Computed values

## Ba2ZnGa7 in P-4m2
DFT (r2SCAN) results
conventional cell volume (Z = 1): 221.5 Å³
volume per atom: 22.15 Å³

## BaRuGa6 in P4/mmm
SevenNet-0 (machine-learned potential) results
conventional cell volume (8 atoms): 165.4 Å³

## La3NSe3 in Pnma
r²SCAN+rVV10 results
conventional cell volume (Z = 4): 737.2 Å³

## MoMnP2 in P6_3/mmc
AM05 results
conventional cell volume: 103.8 Å³
number of atoms in the cell: 8

## HfO2 in Pbcn
DFT (PBEsol) results
conventional cell volume: 145.8 Å³
number of atoms in the cell: 12

## zabuyelite (Li2CO3) in C2/c
DFT (LDA) results
conventional cell volume: 216.5 Å³
number of atoms in the cell: 24

## WRh2O6 in P4_2/mnm
HSEsol results
conventional cell volume (Z = 2): 187.7 Å³

## PbSeO3 in P2_1/m
DFT (PBE) results
conventional cell volume: 168.4 Å³
number of atoms in the cell: 10

## Mo3Ti3CN2 in P31m
DFT (PBEsol) results
conventional cell volume: 108.5 Å³
number of formula units Z: 1

## Sr2TiPbO6 in Amm2
MS2 results
conventional cell volume (20 atoms): 278.9 Å³

## HgSbP in R3m
rev-vdW-DF2 results
conventional cell volume (hexagonal axes): 252.1 Å³
number of atoms in the cell: 9

## ZrNbP in Pnma
DFT (PBE) results
conventional cell volume: 210.3 Å³
number of formula units Z: 4